We ran r²SCAN+rVV10 on 6R-CaGe2 (R-3m, #166) and found that its crystal density is 4.44 g/cm3, its formation energy with respect to competing phases is -44 meV/atom, its atomization energy per atom is 4.02 eV per atom and its DOS at E_F is 0.11 per eV per atom. We ran r²SCAN+rVV10 with HSE06 band edges on a native P interstitial in K4BeP2 (R-3m, #166) (in the growth that favours it most) (remark: further charges may be stable) and found that its E_form (E_F at midgap) is 0.79 eV. When ZnSb2O4 (C2/m, #12) is calculated with r²SCAN+rVV10, the net magnetic moment μ is 0.00 μ_B/atom. When ordered ZrIn0.5Al0.5 (Cmmm, #65) is calculated with DFT (PBEsol), the Voigt-Reuss-Hill Poisson ratio ν_VRH is 0.285, the longitudinal sound velocity v_l (polycrystalline) is 5.185 km s⁻¹, the transverse wave speed c_T in a polycrystalline solid is 2.842 km s⁻¹ and the Debye temperature from elastic constants is 347.1 K. We ran DFT (r2SCAN) on Na3GaS3 (P21/c, #14) and found that its ε_∞ is 3.66, its ionic dielectric constant is 5.98, its refractive index is 1.91, its optical anisotropy Δn is 0.035, its normal-incidence reflectance below the band gap is 0.098 and its α_el is 17.6 Å³ per formula unit. When Ta6WPt (I4/mmm, #139) is calculated with DFT (PBEsol), the lowest zone-centre optic mode frequency (negative when imaginary) is 104.5 cm-1. We ran MACE-MPA-0 (machine-learned potential) on the (001) surface of FeCu8 (I4/mmm) (5.3 Å film) (remark: not the ground state) and found that its E_surf is 1.42 J/m2. When TlCeP2Se6 (P21/c) is calculated with r²SCAN+rVV10, the volume per atom is 26.6 Å3/atom. We ran DFT (r2SCAN) on ordered Cu2Si0.5Ge0.5Te3 (Cm, #8) and found that its volume per atom is 26.4 Å3/atom. When NaPt8 (P-3m1, #164) is calculated with DFT (r2SCAN), the net magnetic moment μ is 0.00 μ_B/atom. We ran r²SCAN with spin–orbit coupling on CuNb13O33 (C2/m, #12) (remark: The undoped crystal's own electrons and holes change the coefficient by 10 μV/K or more up to 10¹⁹ per cm³ at 900 K, and the second set's often at heavier doping and lower temperature too. Those values, of which some even have their sign reversed, hang on the gap, and on giving electrons and holes the same relaxation time. r2SCAN usually makes a gap too narrow. HSE06 gives these bands a gap of 1.95 eV; The holes are so heavy that they may hop rather than move in bands, which the calculation assumes) and found that its intrinsic thermopower along the most conductive direction at 600 K is -609 μV K⁻¹, its intrinsic thermopower along the most conductive direction at 900 K is -431 μV K⁻¹, its undoped Seebeck coefficient along the second-best conducting direction at 600 K is -881 μV K⁻¹, its undoped Seebeck coefficient along the second-best conducting direction at 900 K is -602 μV K⁻¹, its undoped Seebeck coefficient along the third-best conducting direction at 600 K is -1229 μV K⁻¹ and its undoped Seebeck coefficient along the third-best conducting direction at 900 K is -882 μV K⁻¹. When MoCr2Pd9 (P4/mmm, #123) is calculated with DFT (r2SCAN), the bare plasma frequency ω_pl is 3.18 eV, the root-mean-square Fermi velocity is 2.43 ×10⁵ m/s, the λ × ρ_0 is 13.2 ×10⁻¹⁶ Ω m², the lowest Drude plasma frequency is 2.80 eV, the maximum Drude plasma frequency is 3.35 eV and the product of resistivity and electron mean free path along the most favourable axis is 12.3 ×10⁻¹⁶ Ω m². When ZrNiAs (Pnma) is calculated with DFT (r2SCAN), the CIELAB lightness is 75, the colour parameter a* is 0.00, the b* is 1 and the C* value in CIELAB color space is 1. We ran DFT (r2SCAN) on Hf8RuTe6 (Pmmn, #59) and found that its shear modulus of elasticity is 38.8 GPa, its Young's modulus of elasticity is 97.1 GPa, its Poisson coefficient is 0.25, its crystal density is 10 g/cm3, its bulk modulus B is 64.3 GPa and its universal anisotropic index is 0.28. When MgSn(AsO4)2 (C2/m, #12) (at 600 K) is calculated with DFT (r2SCAN), the median free path ℓ of the phonons that carry heat is 14 nm, the median group speed of heat-conducting phonon modes is 2.9 km s⁻¹ and the median heat-carrier lifetime is 4.7 ps. When Li2CuAs2 (C2/m, #12) is calculated with DFT (r2SCAN), the heat of formation is -0.48 eV per atom. When Mg2Pt3O8 (C2/m) is calculated with DFT (r2SCAN), the shear modulus of elasticity is 53.0 GPa, the Young's modulus of elasticity is 141 GPa, the Poisson coefficient is 0.33, the crystal density is 8.37 g/cm3, the bulk modulus B is 127 GPa and the universal anisotropic index is 1.7. We ran hybrid DFT (HSE06) on Ag3BiSe4 (P-43m, #215) and found that its DOS within ~0.2 eV of E_F is 0.212 states/eV per atom. When N vacancy in MgCN2 (R-3m) (in the growth that favours it most) is calculated with r²SCAN with HSE06 band edges (remark: further charges may be stable), the formation energy (charge +1, Fermi level at VBM) is -0.98 eV and the formation energy (charge 0, Fermi level at VBM) is 2.98 eV. When IrNiCuAl2 (P3m1) (at 3 GPa) is calculated with DFT (r2SCAN), the calculated band-gap energy is 0.00 eV. We ran DFT (r2SCAN) on Mg2NbRh5B2 (P4/mbm, #127) and found that its shortest Rh–B distance is 2.17 Å, its shortest Nb–Rh distance is 2.64 Å and its shortest Mg–B distance is 2.71 Å. When HgGa2SeS3 (P1) is calculated with DFT (r2SCAN), the electric field gradient (EFG) V_zz at selenium nuclei is -16.5 ×10²¹ V/m² and the EFG asymmetry (Se) is 0.42. We ran DFT (r2SCAN) on ScZr3Sn (P-1, #2) and found that its scandium 3d density of states at the Fermi energy per eV per scandium atom is 0.68, its zirconium 4d density of states at the Fermi energy per eV per zirconium atom is 0.79, its tin 5s density of states at the Fermi energy per eV per tin atom is 0.021 and its tin 5p density of states at the Fermi energy per eV per tin atom is 0.25. We ran DFT (r2SCAN) on Sc5Ir4Si10 (P4/mbm, #127) and found that its scandium 3d density of states at the Fermi energy per eV per scandium atom is 0.57, its iridium 5d density of states at the Fermi energy per eV per iridium atom is 0.29 and its silicon 3p density of states at the Fermi energy per eV per silicon atom is 0.22. We ran DFT (r2SCAN) on Y6C2Se2S (C2/m, #12) and found that its C44 is 59.1 GPa, its C55 is 66.7 GPa, its C66 is 65.2 GPa, its C15 is -13.4 GPa, its C25 is 16.4 GPa and its C35 is 5.6 GPa. When Ca5Pt4Au (P4/mmm, #123) is calculated with DFT (r2SCAN), the average Bader volume of Ca is 12.7 Å^3, the average Bader volume of Pt is 29.6 Å^3 and the average Bader volume of Au is 31.5 Å^3. We ran DFT (r2SCAN) on YAg2F5 (Pnma, #62) and found that its electron effective mass is 0.52 m0. We ran hybrid DFT (HSE06) on CaNF (C2/m) and found that its calculated band-gap energy is 2.01 eV. We ran r²SCAN with spin–orbit coupling on NiRuRh2 (P4/mmm, #123) and found that its m_L(Ni) with spins along the c direction is 0.070 μB, its Ni orbital moment for magnetization along the a axis is 0.057 μB and its Ru orbital moment for magnetization along the a axis is 0.002 μB. When Tl2Ag2HgF6 (C2/m, #12) is calculated with hybrid DFT (HSE06), the calculated band-gap energy is 3.26 eV. We ran r²SCAN+rVV10 with HSE06 band edges on MgBr2 on PtO2 and found that its conduction band lineup (MgBr2 measured from PtO2) is 2.66 eV. When YCu3S3 (R-3, #148) (element: Cu, temperature: 600, vacancies: 0) is calculated with PET-MAD corrected by r²SCAN, by classical dynamics (remark: from simulated cells that differ widely), the log₁₀ D*_Cu (600 K, perfect crystal, value or upper limit) is -7.96 log₁₀ of cm²/s and the log₁₀ Cu-ion conductivity (or upper bound) of the defect-free crystal at 600 K from MD with a DFT-corrected potential is -3.41 S/cm.